r2SCAN+rVV10 predicts that amorphous 41.9Al2O3·29.1La2O3·29.1BaO (remark: a learned potential made the glass) has a vibrational entropy at 300 K of 2.57 k_B per atom and a zero-point energy of 68.7 meV/atom. r2SCAN+rVV10 predicts that Y5Fe2Te2 [Cmcm] has an energy above hull of 22 meV/atom, a cohesive energy of 4.77 eV/atom, a states at Fermi level of 0.40 per eV per atom, an unenhanced Sommerfeld coefficient of 8.55 mJ/(mol K²), a density of 5.91 g/cm³ and a formation energy with spin-orbit coupling of -0.701 eV/atom. r²SCAN predicts that Sc2ZrCu3 [Cmmm, #65] has an energy above hull of 31 meV/atom, a cohesive energy of 4.44 eV/atom, a states at Fermi level of 0.74 per eV per atom, an unenhanced Sommerfeld coefficient of 10.44 mJ/(mol K²) and a density of 6.02 g/cm³. r²SCAN gives Y3MgIr2PdZn2 [Amm2, #38] an energy above hull of 0.0 meV/atom, a cohesive energy of 4.68 eV/atom, a states at Fermi level of 0.63 per eV per atom, an unenhanced Sommerfeld coefficient of 13.41 mJ/(mol K²), a density of 8.60 g/cm³ and a formation energy with spin-orbit coupling of -0.732 eV/atom. r²SCAN predicts that Gd3InO6 [Cmc21, #36] has an isochoric heat capacity (50 K) of 42 J/(mol K), an isochoric heat capacity (100 K) of 97 J/(mol K), an isochoric heat capacity (200 K) of 171 J/(mol K), an isochoric heat capacity (298 K) of 205 J/(mol K), an isochoric heat capacity (600 K) of 237 J/(mol K) and an isochoric heat capacity (1000 K) of 245 J/(mol K). r²SCAN predicts that Ti2CBi [R-3m] has an energy above hull of 81 meV/atom, a cohesive energy of 5.41 eV/atom, a states at Fermi level of 0.69 per eV per atom, an unenhanced Sommerfeld coefficient of 6.48 mJ/(mol K²), a density of 8.16 g/cm³ and a formation energy with spin-orbit coupling of -0.571 eV/atom. r²SCAN predicts that BaGaSnH [P3m1, #156] has an isochoric heat capacity (50 K) of 36.8 J/(mol K), an isochoric heat capacity (100 K) of 59.6 J/(mol K), an isochoric heat capacity (200 K) of 72.4 J/(mol K), an isochoric heat capacity (298 K) of 79.2 J/(mol K), an isochoric heat capacity (600 K) of 90.8 J/(mol K) and an isochoric heat capacity (1000 K) of 96.0 J/(mol K). r²SCAN predicts that YbPtIn4 [Cmcm, #63] has an energy above hull of 13 meV/atom, a cohesive energy of 3.48 eV/atom, a states at Fermi level of 0.46 per eV per atom, an unenhanced Sommerfeld coefficient of 6.54 mJ/(mol K²), a density of 9.86 g/cm³ and a formation energy with spin-orbit coupling of -0.591 eV/atom. PBEsol+DMFT predicts that NbV2C [Cmcm, #63] has an electronic heat capacity coefficient γ of 5.580 mJ/(mol K²). r²SCAN predicts that Na2AuGa3 [Cm] has an energy above hull of 1 meV/atom, a cohesive energy of 2.65 eV/atom, a states at Fermi level of 0.25 per eV per atom, an unenhanced Sommerfeld coefficient of 3.48 mJ/(mol K²), a density of 6.15 g/cm³ and a formation energy with spin-orbit coupling of -0.303 eV/atom. PBEsol+DMFT predicts that TiTaNb [P3m1] has an electronic heat capacity coefficient γ of 11.298 mJ/(mol K²). r²SCAN predicts that CuAg2Au6 [C2/m] has an energy above hull of 18 meV/atom, a cohesive energy of 3.40 eV/atom, a states at Fermi level of 0.26 per eV per atom, an unenhanced Sommerfeld coefficient of 5.49 mJ/(mol K²), a density of 15.99 g/cm³ and a formation energy with spin-orbit coupling of -0.045 eV/atom. r²SCAN gives Cu8ZnIn2 [Immm] an energy above hull of 38 meV/atom, a cohesive energy of 3.41 eV/atom, a states at Fermi level of 0.28 per eV per atom, an unenhanced Sommerfeld coefficient of 7.4 mJ/(mol K²) and a density of 8.79 g/cm³. r²SCAN predicts that Y2Ni4RuGa3 [P-4m2, #115] has an energy above hull of 49 meV/atom, a cohesive energy of 4.66 eV/atom, a states at Fermi level of 0.59 per eV per atom, an unenhanced Sommerfeld coefficient of 13.9 mJ/(mol K²) and a density of 7.62 g/cm³. r²SCAN gives beta-zirconium monosilicide (ZrSi) [Cmcm, #63] an energy above hull of 0.0 meV/atom, a cohesive energy of 6.16 eV/atom, a states at Fermi level of 0.24 per eV per atom, an unenhanced Sommerfeld coefficient of 1.14 mJ/(mol K²) and a density of 5.62 g/cm³. Experimentally, ZrSi (phase not stated) has a density of 5.5 g/cm³. r²SCAN gives Ag3HfF8 [Pm-3m, #221] an energy above hull of 63 meV/atom, a cohesive energy of 4.21 eV/atom, a states at Fermi level of 0.70 per eV per atom, an unenhanced Sommerfeld coefficient of 19.7 mJ/(mol K²), a density of 6.75 g/cm³ and a formation energy with spin-orbit coupling of -2.379 eV/atom. r2SCAN+rVV10 predicts that Y5Bi4Se [I4/m] has an energy above hull of 9 meV/atom, a cohesive energy of 4.77 eV/atom, a states at Fermi level of 0.23 per eV per atom, an unenhanced Sommerfeld coefficient of 5.4 mJ/(mol K²), a density of 7.61 g/cm³ and a formation energy with spin-orbit coupling of -1.294 eV/atom. PBEsol+DMFT gives Co2BC3 [Fmmm, #69] an electronic heat capacity coefficient γ of 14.082 mJ/(mol K²). r²SCAN predicts that CaZn4Al2 [I4/mmm, #139] has an energy above hull of 113 meV/atom, a cohesive energy of 2.32 eV/atom, a states at Fermi level of 0.37 per eV per atom, an unenhanced Sommerfeld coefficient of 6.16 mJ/(mol K²) and a density of 4.95 g/cm³. PBEsol+DMFT predicts that InNiSb [F-43m] has an electronic heat capacity coefficient γ of 2.988 mJ/(mol K²). r²SCAN predicts that TiVCr [I4mm, #107] has an energy above hull of 60 meV/atom, a cohesive energy of 4.23 eV/atom, a states at Fermi level of 0.91 per eV per atom, an unenhanced Sommerfeld coefficient of 6.42 mJ/(mol K²) and a density of 5.77 g/cm³. r2SCAN, quasi-harmonic to first order, at constant pressure, with the electrons' part, if any gives cubic zirconium nitride (ZrN) a heat capacity at constant pressure at 300 K by r2SCAN of 40.8 J/(mol K). Experimentally, ZrN (Fm-3m) has a heat capacity of 40.4 J/(mol K) (B1, 298 K). r2SCAN+rVV10 predicts that a-Si0.65Al0.18B0.17O0.498N0.885 (remark: a learned potential made the glass) has a vibrational entropy at 300 K of 1.29 k_B per atom and a zero-point energy of 112 meV/atom. PBEsol predicts that Mg3TlN [Pm-3m] has a lowest optical phonon at the zone centre (negative if imaginary) of 132.3 cm⁻¹, a mean linear thermal expansion coefficient at 300 K of 15.83 10⁻⁶/K, a mean Grüneisen parameter at 300 K of 1.569, a heat capacity at constant pressure at 300 K of 114.40 J/(mol K) and an entropy at 298.15 K of 142.85 J/(mol K).